LiGe2N3 (space group Cmc21) by r²SCAN → cell volume (24 atoms) 264.5 Å³
CsK₂I₃ (space group No. 164) by PET-OMAD-S+D3(BJ) (machine-learned potential) → unit cell volume (6 atoms) 260.3 Å³, volume per atom 43.38 Å³
Cu₄Zn₂TiGeS₈ (space group No. 6) by PET-OMAD-S (machine-learned potential) → cell volume V (Z = 1) 292.0 Å³
Li₂Al (space group No. 12) by N12 → unit-cell volume 191.7 Å³, number of atoms in the cell 12
PbSn₂S₃ (space group No. 164) by mBEEF → volume of the unit cell (Z = 1) 152.4 Å³
Sn₂Cd₂S₃Se (space group No. 123) by GGA-PBEsol → cell volume V 178.3 Å³, number of atoms in the cell 8
Ca₂TaZrO₆ (space group No. 146) by GGA-PBEsol → conventional cell volume (hexagonal axes) 381.0 Å³, number of formula units Z 3
hexagonal CdTe by SCAN → unit cell volume (Z = 2) 138.0 Å³
HfV2Ga4 (space group I4/mmm) by r²SCAN → unit cell volume (Z = 2) 211.3 Å³, volume per atom 15.09 Å³
GeSi₅ (space group No. 12) by MACE-MPA-0 (machine-learned potential) → cell volume (Z = 4) 503.9 Å³
Mg₅ZnSTe₅ (space group No. 156) by GGA-PBEsol → conventional cell volume 365.5 Å³, number of formula units Z 1
Zn₅SSe₄ (space group No. 160) by r²SCANh → volume of the unit cell (hexagonal axes) 662.0 Å³, number of formula units Z 3
YSc₂In₃ (space group No. 123) by r²SCAN → unit-cell volume (Z = 1) 141.9 Å³
zinc-blende ZnSe (space group F-43m) by BEEF-vdW → volume of the unit cell (Z = 4) 192.4 Å³, volume per atom 24.05 Å³
Al₂Sn₂Se₃S (space group No. 42) by HSE → unit cell volume 828.8 Å³, number of atoms in the cell 32
C54 TiSi₂ by PET-OMATPES (a learned potential that was trained on r²SCAN), at its own relaxed structure and not DFT's → cell volume (Z = 8) 335.8 Å³
Ta3HfC4 (space group Pm-3m) by r²SCAN → unit-cell volume (8 atoms) 91.12 Å³
GeS₂ (space group No. 122) by PET-OMat-S+D3(BJ) (machine-learned potential) (remark: doubtful: it relaxed to a cell whose proportions differ from the given one's by over 8%) → volume of the unit cell (12 atoms) 273.5 Å³
BaLaTe₂ (space group No. 12) by GGA-PBEsol → cell volume 291.4 Å³, number of formula units Z 2
In₃AlAs₄ (space group No. 215) by r²SCAN+rVV10 → conventional cell volume (8 atoms) 213.0 Å³
Na₂HgS₂ (space group No. 139) by r²SCAN → unit-cell volume (10 atoms) 361.2 Å³, volume per atom 36.12 Å³
La6TiVO12 (space group P-62m) by r²SCAN → volume of the conventional unit cell 404.2 Å³, number of atoms in the cell 20, volume per atom 20.21 Å³
Ti₄NiZn (space group No. 123) by HSEsol → volume of the conventional unit cell 89.04 Å³, number of atoms in the cell 6
CoMnO₂ (space group No. 33) by r²SCAN+U → conventional cell volume 201.8 Å³, number of atoms in the cell 16
hexagonal LaBr₃ by GGA-PBEsol → cell volume 241.7 Å³, number of atoms in the cell 8
Cs₃SO₄Br (space group No. 215) by LDA → cell volume V 250.0 Å³, number of atoms in the cell 9, volume per atom 27.78 Å³
PtMo3Te8 (space group Pmm2) by rVV10 → conventional cell volume 322.7 Å³, number of formula units Z 1
Mo₂Pd₃ (space group No. 12) by r²SCAN → unit cell volume (10 atoms) 149.6 Å³, volume per atom 14.96 Å³
zinc-blende SiGe (space group No. 216) by SevenNet-0 (machine-learned potential) → conventional cell volume 175.3 Å³, number of formula units Z 4
NiCrO₄ (space group No. 63) by r²SCAN+U → volume of the conventional unit cell (24 atoms) 277.2 Å³
Ag2GeS3 (space group Cmc21) by LAK → cell volume (Z = 4) 574.1 Å³
SrCo₃ (space group No. 166) by PET-OMat-S (machine-learned potential) → unit cell volume (hexagonal axes) 225.8 Å³, number of atoms in the cell 12